Computed values

compound & symmetry & functional & result \\
\hline
Hg3Se2S & Cc, #9 & r2SCAN+rVV10 & shear modulus 12.7 GPa; Young's modulus E 35.3 GPa; Poisson's coefficient ν 0.39; ρ_calc 7.88 g/cm³; modulus of hydrostatic compression 55.8 GPa; universal elastic anisotropy index 1.7 \\
TiNbFe4 & F-43m, #216 & r2SCAN meta-GGA & shear modulus 93.7 GPa; Young's modulus E 235 GPa; Poisson's coefficient ν 0.25; ρ_calc 7.52 g/cm³; modulus of hydrostatic compression 158 GPa; universal elastic anisotropy index 0.14 \\
Ca3Zn2Ga & P4/mmm & r2SCAN meta-GGA & shear modulus 27.3 GPa; Young's modulus E 66.3 GPa; Poisson's coefficient ν 0.21; ρ_calc 3.64 g/cm³; modulus of hydrostatic compression 38.6 GPa; universal elastic anisotropy index 0.86 \\
Sc2RhPt3Si4 & P-4m2, #115 & r2SCAN meta-GGA & shear modulus 59.1 GPa; Young's modulus E 160 GPa; Poisson's coefficient ν 0.35; ρ_calc 9.25 g/cm³; modulus of hydrostatic compression 178 GPa; universal elastic anisotropy index 0.42 \\
SrPdTl2 & Cmcm, #63 & r2SCAN meta-GGA & shear modulus 11.0 GPa; Young's modulus E 30.6 GPa; Poisson's coefficient ν 0.39; ρ_calc 9.68 g/cm³; modulus of hydrostatic compression 39.5 GPa; universal elastic anisotropy index 15 \\
Y4Cu2Cd3 & P2/m, #10 & r2SCAN meta-GGA & shear modulus 26 GPa; Young's modulus E 68 GPa \\
NbCoRhZn & F-43m, #216 & r2SCAN meta-GGA & shear modulus 72.1 GPa; Young's modulus E 193 GPa; Poisson's coefficient ν 0.34; ρ_calc 9.53 g/cm³; modulus of hydrostatic compression 200 GPa; universal elastic anisotropy index 1.3 \\
ScMn2BC & Cmcm, #63 & r2SCAN meta-GGA & shear modulus 110 GPa; Young's modulus E 272 GPa \\
Mg5TeSe4 & I-4m2, #119 & r2SCAN+rVV10 & shear modulus 16 GPa; Young's modulus E 43 GPa \\
Ti5MoN6 & C2/m, #12 & r2SCAN meta-GGA & shear modulus 181 GPa; Young's modulus E 454 GPa \\
MnCo2 & I4/mmm & r2SCAN meta-GGA & shear modulus 109 GPa; Young's modulus E 272 GPa; Poisson's coefficient ν 0.25; ρ_calc 8.13 g/cm³; modulus of hydrostatic compression 179 GPa; universal elastic anisotropy index 0.74 \\
Fe4Sc2O9 & R-3c, #167 & r2SCAN+U & shear modulus 77 GPa; Young's modulus E 204 GPa \\
MnTa2Se4 & C2/m, #12 & r2SCAN meta-GGA & shear modulus 42.6 GPa; Young's modulus E 109 GPa; Poisson's coefficient ν 0.28; ρ_calc 8.58 g/cm³; modulus of hydrostatic compression 79.7 GPa; universal elastic anisotropy index 0.76 \\
NiCo2O6 & C2/m, #12 & r2SCAN+U+rVV10 & shear modulus 47.6 GPa; Young's modulus E 120 GPa; Poisson's coefficient ν 0.26; ρ_calc 5.11 g/cm³; modulus of hydrostatic compression 48.0 GPa; universal elastic anisotropy index 13 \\
Y2Zn2Se & R-3m, #166 & r2SCAN meta-GGA & shear modulus 36.3 GPa; Young's modulus E 94.0 GPa; Poisson's coefficient ν 0.29; ρ_calc 5.82 g/cm³; modulus of hydrostatic compression 75.4 GPa; universal elastic anisotropy index 0.85 \\
Nb5MoRu2 & I4/mmm & r2SCAN meta-GGA & shear modulus 93.0 GPa; Young's modulus E 246 GPa; Poisson's coefficient ν 0.32; ρ_calc 9.63 g/cm³; modulus of hydrostatic compression 228 GPa; universal elastic anisotropy index 0.55 \\